Computed values

crystal; symmetry; theory; remark; result
ZrNi2Zn3 intermetallic; #191; LDA; -; "unit cell volume 79.85 Å³; number of atoms in the cell 6; volume per atom 13.31 Å³"
Mg2SeS; #8; GGA-PBEsol; -; "unit cell volume 582.1 Å³; number of atoms in the cell 24; volume per atom 24.25 Å³"
CsAu2Cl2I; P21/m; HSE; -; "unit cell volume 403.5 Å³; number of atoms in the cell 12"
calcium zirconium tin silicide CaZrSn2Si2; #44; PET-MAD-S 1.6 (machine-learned potential); doubtful: it relaxed to a cell whose proportions differ from the given one's by over 8%; "unit cell volume 279.9 Å³; number of formula units Z 2"
LiTaSiO5; #9; r²SCAN; -; "unit cell volume (32 atoms) 383.0 Å³; volume per atom 11.97 Å³"
N3SO2F; #9; PET-OMAD-S+D3(BJ) (machine-learned potential); -; "unit cell volume 404.3 Å³; number of atoms in the cell 28; volume per atom 14.44 Å³"
B1 HfN; -; PW91; -; "unit cell volume 94.02 Å³; number of atoms in the cell 8; volume per atom 11.75 Å³"
scandium niobium fluoride Sc3Nb3F20; #1; r²SCAN; -; "unit cell volume (Z = 1) 371.3 Å³; volume per atom 14.28 Å³"
Pb4Sn4Se2Te5S; #12; GGA-PBEsol; -; "unit cell volume 961.4 Å³; number of formula units Z 2"
CdPb4S3Se2; #139; LDA; -; "unit cell volume (Z = 2) 509.6 Å³; volume per atom 25.48 Å³"
lanthanum nickel zinc carbide La47Ni15ZnC; #8; r²SCAN; -; "unit cell volume 3825 Å³; number of formula units Z 2"
OsPdSb; F-43m; GGA-PBEsol; -; "unit cell volume 220.5 Å³; number of formula units Z 4"
frankdicksonite (BaF2); -; PBEsol+D3; -; "unit cell volume 230.7 Å³; number of formula units Z 4"
CaPd2In7 intermetallic; #139; r²SCAN; -; "unit cell volume 463.4 Å³; number of formula units Z 2; volume per atom 23.17 Å³"
barium ruthenium oxide Ba2RuO3; #71; r2SCAN+rVV10; -; unit cell volume (12 atoms) 207.6 Å³
Ta4Pt intermetallic; #87; GGA-PBEsol; -; unit cell volume (10 atoms) 170.6 Å³
RbAsSe3; #71; optB88-vdW; -; unit cell volume (Z = 4) 645.0 Å³
Hf3S3SeTe2; #157; rVV10; -; "unit cell volume 236.7 Å³; number of atoms in the cell 9"
hafnium vanadium carbide Hf2VC3; #71; r²SCAN; -; "unit cell volume 136.0 Å³; number of formula units Z 2; volume per atom 11.33 Å³"
CaYCuGa; F-43m; r²SCAN; -; "unit cell volume (16 atoms) 356.8 Å³; volume per atom 22.30 Å³"
indium gallium selenide InGa3Se4; #156; PBE+D3(BJ); -; "unit cell volume 205.5 Å³; number of formula units Z 1; volume per atom 25.69 Å³"
BaAgTeF; #129; SevenNet-l3i5 (machine-learned potential); -; unit cell volume (Z = 2) 206.4 Å³
Fr4Mg2TeSe3; #8; PET-MAD-S 1.6 (machine-learned potential); -; "unit cell volume 811.6 Å³; number of formula units Z 2; volume per atom 40.58 Å³"
Mg2Al intermetallic; #15; r²SCAN; -; "unit cell volume 239.8 Å³; number of atoms in the cell 12; volume per atom 19.99 Å³"
CuSiO3; #57; r2SCAN+U; -; unit cell volume (Z = 4) 233.4 Å³
zirconium titanium platinum silicide ZrTiPt2Si2; #26; GGA-PBEsol; -; "unit cell volume 184.0 Å³; number of atoms in the cell 12"
B1 LaN; -; MACE-MPA-0 (machine-learned potential); -; unit cell volume (8 atoms) 149.0 Å³
antifluorite Na2S; #225; r²SCAN; -; unit cell volume (Z = 4) 276.0 Å³
Hf2Fe2SbTe; #115; GGA-PBE; -; "unit cell volume 112.9 Å³; number of formula units Z 1; volume per atom 18.81 Å³"
SrAuGa2Sn intermetallic; #44; PET-MAD-S 1.6 (machine-learned potential); -; unit cell volume (10 atoms) 231.5 Å³
indium sodium selenide InNa3Se2; #47; LDA; -; "unit cell volume 177.0 Å³; number of formula units Z 1"
strontium gold zinc germanide SrAuZn2Ge; #107; vdW-DF-C09; -; "unit cell volume 201.0 Å³; number of atoms in the cell 10"